Computed values

V3O8H [P21/m, No. 11] | r2SCAN+rVV10 shifted to the HSE06 gap | refractive index at 589 nm (at 3° from a) 2.24 | refractive index at 589 nm (along b) 2.38 | refractive index at 589 nm (nearly perpendicular to the ab plane) 2.48
HfZr2Ni3PdAs4 [Pm], electrons | HSE06+SOC | highest power factor over relaxation time (300 K) 0.98 ×10¹⁰ W/(m K² s) | highest power factor over relaxation time (600 K) 3.3 ×10¹⁰ W/(m K² s) | highest power factor over relaxation time (900 K) 3.9 ×10¹⁰ W/(m K² s)
InCuNi2 [P4/mmm, No. 123] | HSE03 | density of states within about 0.2 eV of the Fermi level 0.252 states/eV per atom | mean Fermi velocity 6.251 10⁵ m/s
Pd3CuO6 [P1, No. 1] | r2SCAN+U | energy above hull 102 meV/atom | density 7.05 g/cm³
GaIrCa2 [R3m, No. 160] | r2SCAN+rVV10 | resistivity times mean free path along worst axis 18.0 ×10⁻¹⁶ Ω m²
La6Bi2Sb3Te [C2/m] | r2SCAN+rVV10 | states at the Fermi level 0.23 per eV per atom
VP2 [C2/m, No. 12], negative charge carriers (e⁻) | HSE06+SOC | Seebeck coefficient at 900 K (doping 1e+18 per cm³) -16 μV/K | Seebeck coefficient at 900 K (doping 1e+19 per cm³) -18 μV/K | Seebeck coefficient at 900 K (doping 1e+20 per cm³) -28 μV/K | Seebeck coefficient at 900 K (doping 1e+21 per cm³) -62 μV/K
NiSbP [Cc, No. 9] | DFT-HSE06 | calculated least direct gap 1.24 eV | calculated band gap with spin-orbit coupling 1.02 eV
potassium niobate/lanthanum scandate heterojunction, (001) orientation, at the in-plane lattice constant of LaAl0.5Y0.5O3 | a dielectric-dependent hybrid+SOC | hole barrier from the first layer into the second 0.173 eV | calculated first layer's gap 2.857 eV | calculated second layer's gap 6.184 eV
MoV3K2F12 [R-3m, No. 166] | DFT-HSE06 | sizes of the largest moments within atomic spheres (V) 2.03 μB | sizes of the largest moments within atomic spheres (Mo) 1.76 μB
Mg0.75Ni0.25S [Fm-3m, No. 225], random-alloy phase | DFT-r2SCAN | mixing energy 39.6 meV/atom | interaction parameter 0.423 eV per shared site | net spin moment 0.00 μB/atom | density 3.21 g/cm³ | volume above Vegard's law 0.7 %
Cs4PbO3 [P21] | r2SCAN+rVV10 | electron density of states mass 4.3 m_e | effective density of conduction states at 300 K 2.2e+20 per cm³ | distance to the next conduction band 0.13 eV | hole mass 14 m_e | hole density of states mass 12 m_e | effective density of valence states at 300 K 1e+21 per cm³
Ru3W [P-6m2, No. 187] | DFT-r2SCAN | elastic constant (C11) 509 GPa | elastic constant (C12) 259 GPa | elastic constant (C13) 200 GPa | elastic constant (C33) 614 GPa | elastic constant (C44) 141 GPa
aluminum (111)/BaMg2Bi2 (0001) interface | r2SCAN+rVV10 | shortest distance across 2.83 Å | interface dipole 0.559 eV
tetragonal SiS2 [I-42d], Si vacancy | r2SCAN with HSE06 band edges (remark: further charges may be stable) | zero phonon line (hole capture at charge -1) 2.62 eV | relaxation energy (hole capture at charge -1) 1.37 eV | mean phonon energy (hole capture at charge -1) 23 meV | lower bound on the Huang Rhys factor (hole capture at charge -1) 58.6 | classical barrier to nonradiative capture (hole capture at charge -1) 0.28 eV | emission peak if radiative (hole capture at charge -1) 1.25 eV
Zn2SrGeP [I4mm, No. 107] | SCAN (remark: doubtful: it includes the strain energy of another functional's geometry) | formation energy -0.5 eV per atom
Co2PtTe4 [Fd-3m] | DFT-r2SCAN | formation energy -0.2 eV per atom
Al7P5Sb2 [R3m, No. 160] | DFT-PBEsol (remark: doubtful: the gap is so narrow that the bands may be crossed or inverted) | calculated smallest direct gap 0.667 eV
GaRh2LaSb [P4/nmm, No. 129] | DFT-r2SCAN | volume 20 Å³ per atom
InVHf2 [P4/mmm, No. 123] | DFT-r2SCAN | sizes of spin moments (with spin-orbit coupling, V) 1.80 μB | net spin moment (with spin-orbit coupling) 1.69 μB per formula unit
P4/mbm Nb3B2(100) on F-43m ZnTe(110) | r2SCAN+rVV10 | shortest distance across 2.09 Å | interface dipole -0.17 eV
VNaSi2O6 [C2/c, No. 15], (1 1 -1) surface, NaO termination above Si | r2SCAN+U | filled surface states above valence top 0.53 eV | tensile surface stress averaged over directions -0.2 N/m
CoPt0.75Sn0.25F6 [R-3, No. 148], random-alloy phase | r2SCAN+U | volume 13 Å³ per atom
CaMn2P2 [I4/mmm] | r2SCAN+U and HSE06 | static dielectric constant 47